Computed values

r²SCAN predicts that Au4Zn5 in C2/m has a plasma frequency ω_p of 7.95 eV, a Fermi-surface rms average of v_F of 12.3 ×10⁵ m/s, a ρ_0λ product of 9.91 ×10⁻¹⁶ Ω m², a lowest plasma frequency ω_p of 7.74 eV, a max. plasma freq. of 8.18 eV and a figure of merit ρλ along the optimal transport axis of 9.41 ×10⁻¹⁶ Ω m².
r²SCAN gives Sn3Pt12W in P4/mmm, #123 a plasma frequency ω_p of 2.57 eV, a Fermi-surface rms average of v_F of 3.22 ×10⁵ m/s, a ρ_0λ product of 26.7 ×10⁻¹⁶ Ω m², a lowest plasma frequency ω_p of 1.87 eV, a max. plasma freq. of 2.85 eV and a figure of merit ρλ along the optimal transport axis of 21.9 ×10⁻¹⁶ Ω m².
r²SCAN predicts that ZnCo5Ti2B2 in P4/mbm, #127 has a plasma frequency ω_p of 2.37 eV, a Fermi-surface rms average of v_F of 2.84 ×10⁵ m/s, a ρ_0λ product of 28.0 ×10⁻¹⁶ Ω m², a lowest plasma frequency ω_p of 0.95 eV, a max. plasma freq. of 3.88 eV and a figure of merit ρλ along the optimal transport axis of 11.2 ×10⁻¹⁶ Ω m².
r²SCAN gives Zn4RhNi3 in Pmmm, #47 a plasma frequency ω_p of 4.76 eV, a Fermi-surface rms average of v_F of 6.69 ×10⁵ m/s, a ρ_0λ product of 15.7 ×10⁻¹⁶ Ω m², a lowest plasma frequency ω_p of 4.48 eV, a max. plasma freq. of 5.13 eV and a figure of merit ρλ along the optimal transport axis of 12.7 ×10⁻¹⁶ Ω m².
r²SCAN predicts that ZnNi8 in I4/mmm, #139 has a plasma frequency ω_p of 5.63 eV, a Fermi-surface rms average of v_F of 3.47 ×10⁵ m/s, a ρ_0λ product of 7.84 ×10⁻¹⁶ Ω m², a lowest plasma frequency ω_p of 5.52 eV, a max. plasma freq. of 5.68 eV and a figure of merit ρλ along the optimal transport axis of 7.83 ×10⁻¹⁶ Ω m².
r²SCAN predicts that Zn3Ni20B6 in Fm-3m, #225 has a plasma frequency ω_p of 2.45 eV, a Fermi-surface rms average of v_F of 2.21 ×10⁵ m/s and a ρ_0λ product of 20.7 ×10⁻¹⁶ Ω m².
r²SCAN predicts that Ca4SiP in P4/mmm, #123 has a plasma frequency ω_p of 2.63 eV, a Fermi-surface rms average of v_F of 4.21 ×10⁵ m/s, a ρ_0λ product of 30.5 ×10⁻¹⁶ Ω m², a lowest plasma frequency ω_p of 2.51 eV, a max. plasma freq. of 2.85 eV and a figure of merit ρλ along the optimal transport axis of 26.2 ×10⁻¹⁶ Ω m².
r2SCAN+rVV10 predicts that Ca3Sr2Sb3 in P63/mcm, #193 has a plasma frequency ω_p of 0.85 eV, a Fermi-surface rms average of v_F of 2.62 ×10⁵ m/s, a ρ_0λ product of 192 ×10⁻¹⁶ Ω m², a lowest plasma frequency ω_p of 0.54 eV, a max. plasma freq. of 1.26 eV and a figure of merit ρλ along the optimal transport axis of 89.2 ×10⁻¹⁶ Ω m².